Task: estimate the RPBE result for the (111) surface of Y2CuSi3 [Fmmm] (remark: on (111), next to Cu, Si and Y).
Answer: DFT-RPBE energy of side-by-side N2 dissociation products -0.16 eV